Calculated properties

compound & space group & theory & remark & result \\
\hline
Sc$_{2}$TeSe$_{2}$ & Fddd & r²SCAN+rVV10 & - & cell volume 2075 Å³; number of formula units Z 16 \\
Ta$_{3}$VO$_{10}$ (tantalum vanadium oxide) & Pm & PBEsol & - & cell volume (14 atoms) 186.5 Å³ \\
Cs2PbSe3 & C2/m & MS2 & - & cell volume (24 atoms) 1015 Å³ \\
ScHf$_{2}$N$_{3}$ (scandium hafnium nitride) & P-3m1 & PBEsol & - & cell volume (Z = 1) 67.82 Å³ \\
intermetallic TiMo$_{6}$ & C2/m & r2SCAN & - & cell volume (Z = 2) 219.0 Å³ \\
Na$_{2}$NpTi$_{2}$S$_{6}$ (sodium neptunium titanium sulfide) & C2/m & r2SCAN & - & cell volume 476.5 Å³; number of atoms in the cell 22 \\
C$_{7}$H$_{10}$O$_{5}$ & P1 & rVV10 & - & cell volume 183.5 Å³; number of atoms in the cell 22 \\
AlHf$_{4}$N$_{4}$ (aluminum hafnium nitride) & I4/m & r2SCAN & - & cell volume (Z = 2) 220.7 Å³ \\
Al3GaN4 & P-43m & r2SCAN & - & cell volume (8 atoms) 85.26 Å³ \\
NbW2Si6 & Fmmm & PBEsol & - & cell volume (Z = 4) 493.5 Å³ \\
Al$_{2}$Ga$_{2}$PSb$_{3}$ & R3m & HSE06 & - & cell volume (hexagonal axes) 646.8 Å³; number of formula units Z 3 \\
cesium hexaiodoplatinate(IV) & Fm-3m & SevenNet-l3i5+D3(BJ) (machine-learned potential) & - & cell volume 1465 Å³; number of formula units Z 4; volume per atom 40.69 Å³ \\
intermetallic RuRh$_{3}$Ga$_{4}$ & P4/mmm & r2SCAN & - & cell volume (Z = 1) 107.8 Å³; volume per atom 13.47 Å³ \\
MgPtPd2 & P4/mmm & HSE06 & - & cell volume (4 atoms) 60.84 Å³; volume per atom 15.21 Å³ \\
ordered Si$_{0.5}$Ge$_{0.5}$ & P6$_{3}$/mmc & SevenNet-l3i5 (machine-learned potential) & - & cell volume 71.84 Å³; number of atoms in the cell 4 \\
Na$_{2}$AgCl$_{3}$ (sodium silver chloride) & I4/mmm & PBEsol & - & cell volume (12 atoms) 253.5 Å³; volume per atom 21.13 Å³ \\
LaCoP & I41md & LDA & - & cell volume 215.7 Å³; number of formula units Z 4 \\
CsCl-type zirconium cobalt & - & HSEsol & not the ground state & cell volume (2 atoms) 32.93 Å³ \\
intermetallic AgIn & C2/m & r2SCAN & - & cell volume (Z = 4) 167.0 Å³ \\
ordered ZnIn$_{0.5}$Al$_{1.5}$Se$_{4}$ & P1 & r²SCAN+rVV10 & - & cell volume 344.1 Å³; number of atoms in the cell 14 \\
NaBaTa$_{2}$O$_{6}$ (sodium barium tantalum oxide) & P4/mmm & HSE06 & - & cell volume (10 atoms) 129.6 Å³; volume per atom 12.96 Å³ \\
intermetallic CaTiPt$_{2}$Al & I-4m2 & PBEsol & - & cell volume 189.2 Å³; number of formula units Z 2 \\
SnSi & P21 & MACE-MPA-0 (machine-learned potential) & - & cell volume 288.3 Å³; number of formula units Z 6 \\
CdZnSe$_{2}$ (cadmium zinc selenide) & Pmc2$_{1}$ & PBE+D3 & - & cell volume 202.7 Å³; number of formula units Z 2; volume per atom 25.33 Å³ \\